Calculated properties

DFT-r2SCAN gives Tc₃Al₂Si₄ (C2, monoclinic) a bulk modulus of 216 GPa. DFT-r2SCAN predicts that La₅Al (C2/m, monoclinic) has an elastic constant (C46) of -3.2 GPa. DFT-r2SCAN predicts that Al₃O₃(PO₄) (R3m, rhombohedral) (at a temperature of 300 K) has a frequency below which heat is carried in 100 nm grains (50%) of 133 cm-1 and a frequency below which heat is carried in 100 nm grains (90%) of 375 cm-1. DFT-r2SCAN gives Ca₄AgSn₃ (P4/mmm, tetragonal) an interband ε2 (0.5 eV) of 79, an interband ε2 (0.75 eV) of 42, an interband ε2 (1 eV) of 19, an interband ε2 (1.25 eV) of 12, an interband ε2 (1.5 eV) of 17 and an interband ε2 (2 eV) of 14. DFT-r2SCAN gives CuPaS3 (Cmcm) an energy above hull of 0.0 meV/atom, a cohesive energy of 5.19 eV/atom, a density of 6.46 g/cm³ and a formation energy with spin-orbit coupling of -1.369 eV/atom. r²SCAN+rVV10 gives Rb₂KPbBr₆ (P2₁/c, monoclinic) an energy of formation of -1.48 eV/atom. DFT-r2SCAN predicts that the (100) face of cubic double perovskite barium zinc tungstate (top layer ZnWO₄, then O and, on the other side, top layer O, then 2 Ba) has a mean surface energy of 1.19 J/m², a filled surface states above valence top of 0.82 eV and a mean tensile surface stress averaged over directions of 1.9 N/m. DFT-r2SCAN gives Ca2RuGa6 (P-3m1) a states at the Fermi level of 0.30 per eV per atom. DFT-HSE06 gives MnNi6In (P4/mmm) a density of states within about 0.2 eV of the Fermi level of 0.180 states/eV per atom, a spin polarisation near the Fermi level of -2.62 % and a largest spin moment on one atom of 3.905 μB. DFT-r2SCAN predicts that NbOs₃ (Pm-3m, cubic) has a Poisson's ratio (Hill average) of 0.278, a longitudinal speed of sound in a polycrystal of 5.627 km/s, a transverse speed of sound in a polycrystal of 3.121 km/s and an elastic Debye temperature of 420.6 K. DFT-PBEsol predicts that LiZnN (F-43m) (-1% uniaxial strain along [111]) has a lowest optical phonon at the zone centre (negative if imaginary) of 338.5 cm⁻¹, a mean lattice thermal conductivity at 300 K of 15.48 W/(m K), a lattice thermal conductivity across the c axis at 300 K of 15.17 W/(m K), a lattice thermal conductivity along the c axis at 300 K of 16.10 W/(m K) and a mean lattice thermal conductivity at 300 K with a single isotope of each element of 18.32 W/(m K). PET-OMat-S+D3(BJ) (machine-learned potential) predicts that fcc argon (P = 1.5 GPa) has a volume of 33.3 Å³/atom. DFT-r2SCAN predicts that a neutral vacant P site (Va_P) in filled skutterudite YFe₄P₁₂ (phosphorus chemical potential at its upper limit) has a unrelaxed formation energy of 3.19 eV and a change of net moment of 0.0 μB. r²SCAN+rVV10 predicts that Na₂NpSnSe₄ (P2/m, monoclinic) has an electron mass (along b) of 3.3 m_e, an electron mass (at 11° from c) of 4.6 m_e and an electron mass (at 11° from the normal to the bc plane) of 44 m_e. DFT-r2SCAN predicts that LaSiP (Cmcm, orthorhombic) has a colour CIELAB (L*) of 65, a colour CIELAB (a*) of -1, a colour CIELAB (b*) of -6 and a colour CIELAB (C*) of 6. DFT-HSE06 predicts that K₃AgCo₂Cl₈ (P-3m1, trigonal) has a calculated least direct gap of 3.98 eV. HSE06 + spin-orbit coupling gives holes in MoO3-II (P21/m) a Seebeck coefficient at 600 K (doping 1e+18 per cm³) of 739 μV/K, a Seebeck coefficient at 600 K (doping 1e+19 per cm³) of 541 μV/K, a Seebeck coefficient at 600 K (doping 1e+20 per cm³) of 342 μV/K and a Seebeck coefficient at 600 K (doping 1e+21 per cm³) of 148 μV/K. DFT-r2SCAN predicts that MgMnAl₂O₆ (R-3, rhombohedral) has a shear modulus of 139 GPa and a Young's modulus of 347 GPa. DFT-r2SCAN gives Ca₂MgRuO₆ (C2/m, monoclinic) an elastic constant (C11) of 257 GPa, an elastic constant (C12) of 83.8 GPa, an elastic constant (C13) of 111 GPa, an elastic constant (C22) of 240 GPa, an elastic constant (C23) of 96.5 GPa and an elastic constant (C33) of 255 GPa. r²SCAN+rVV10 with HSE06 band edges predicts that the rhombohedral ScAlCO (10-11)/tetragonal ZnCN₂ (110) heterojunction has a valence offset (film less substrate) of 2.30 eV and a conduction offset (film less substrate) of -1.45 eV. DFT-PBEsol gives Cs₂RbSbF₆ (Fm-3m, cubic) a lowest optical phonon at the zone centre (negative if imaginary) of -74.25 cm⁻¹, a mean electronic relative permittivity of 2.471, a long-wavelength refractive index (mean over directions) of 1.572 and a birefringence (extraordinary less ordinary index) of 0.000. DFT-r2SCAN gives BaBi₂O₆ (P-31m, trigonal) a mean electronic permittivity of 4.00, a mean static permittivity of 11.4, a mean polar phonon of 45 meV and a mean phonon of 37 meV. r²SCAN+rVV10 with HSE06 band edges gives cubic LiGa (110) on cubic BP (110) (remark: this method failed a lab check: a barrier's change between two metals on one substrate) an electron barrier of 1.32 eV and a hole barrier of 0.63 eV. When undoped ZnS0.5Te0.5 (alloy) is measured, the band gap is 2.36 eV. DFT (LDA) predicts that a neutral H interstitial (Hᵢ) in Zn₂STe (Cm, monoclinic) (36-site supercell) has a calculated widest gap near the Fermi level of 0.564 eV and a calculated gap between filled and empty levels of 0.000 eV.